Calculations on triclinic intermetallic W6Mo5Mn (P-1) with r2SCAN meta-GGA yield a tungsten 5d density of states at the Fermi energy per eV per tungsten atom of 0.39, a molybdenum 4d density of states at the Fermi energy per eV per molybdenum atom of 0.45 and a manganese 3d density of states at the Fermi energy per eV per manganese atom of 0.58.
Calculations on hexagonal intermetallic MnRhZn6 (P-6m2) with r2SCAN meta-GGA yield a mean net atomic charge of Mn from Bader analysis of 0.41 e, a mean net atomic charge of Rh from Bader analysis of -0.68 e and a mean net atomic charge of Zn from Bader analysis of 0.04 e.
Calculations on CuZn(OH)3Cl (P21/m) (at 300 K) with r²SCAN+rVV10 yield a cubic-to-harmonic force ratio in percent at classical thermal displacements of 19.
Calculations on a cubic intermetallic MgTiAuAg(110) slab (F-43m) (6.8 Å film) with r²SCAN+rVV10 yield a surface energy of 1.5 J/m2.
Calculations on cubic ordered W0.5Mo0.5 (Fd-3m) with r2SCAN meta-GGA yield a G of 145 GPa and a modulus of elasticity of 375 GPa.
Calculations on orthorhombic strontium rhodium oxide (SrRhO2) (Cmcm) with r2SCAN meta-GGA yield a Vzz at the Sr nucleus of -9.09 ×10²¹ V/m², a ηQ(Sr) of 0.95, a modulus of the strontium nuclear quadrupole coupling e²Qq/h of 67.1 MHz, a max. NQR freq. (Sr) of 10.3 MHz, a Vzz at the Rh nucleus of -5.74 ×10²¹ V/m² and a ηQ(Rh) of 0.14.
With r²SCANh, we obtain for orthorhombic calcium samarium oxide (CaSm2O4) (Pbam) (remark: 4f moments left out) a net spin moment of 0.0 μ_B/atom.
With r²SCAN with HSE06 band edges, we obtain for the point defect V(S) in orthorhombic FeS2 an E(+/0) - E_VBM of 0.77 eV, an E_CBM - E(+/0) of 1.46 eV, an E(0/-) - E_VBM of 1.23 eV, an E_CBM - E(0/-) of 1.00 eV, an E(-/2-) - E_VBM of 1.52 eV and an E_CBM - E(-/2-) of 0.72 eV.
With r²SCAN+D4, we obtain for the (100) surface of SiSe2 (P21/c) a surface ionization potential of 6.1 eV.
Calculations on tetragonal B1 Ga3 P4 (P-4m2) with vdW-DF3-opt1 yield a calculated minimum vertical band gap of 0.658 eV.
With r2SCAN meta-GGA, we obtain for SrTi(BO3)2 (R-3) (at 300 K) a median free path ℓ of the phonons that carry heat of 19 nm, a median group speed of heat-conducting phonon modes of 3.2 km s⁻¹ and a thermal-conductivity-weighted median phonon lifetime of 6.2 ps.
Calculations on the 119Sn Mössbauer spectrum of tetragonal barium tin antimonide (Ba4SnSb4) (P4_2/nmc) with r²SCAN+rVV10 yield a Sn Mössbauer shift δ (w.r.t. CaSnO3 or SnO2) of 1.85 mm/s, a Mössbauer quadrupole splitting of tin of -0.01 mm/s, a Vzz at the Sn nucleus of 0.099 ×10²¹ V/m² and a ηQ(Sn) of 0.00.
Calculations on HfZrIr2Co2In2 (P-4m2) with r2SCAN meta-GGA yield a polycrystalline longitudinal sound velocity of 4.678 km s⁻¹, a transverse acoustic velocity vT in polycrystalline form of 2.446 km s⁻¹ and a Debye temperature from elastic constants of 320.5 K.
Calculations on trigonal ordered W0.75Mo0.25Se1.5S0.5 (P3m1) with HSE06 + SOC yield a S (undoped, τ ∝ 1/DOS, 600 K) of -424 uV/K and a S (undoped, τ ∝ 1/DOS, 900 K) of -334 uV/K.
Calculations on trigonal La1 Ni1 O6 Sb1 (P312) (start: r²SCAN) with GW (G0W0@r²SCAN) yield a calculated energy band gap of 2.9 eV.
With r2SCAN meta-GGA, we obtain for ThMg15 (P-6m2) a G of 16 GPa and a modulus of elasticity of 42 GPa.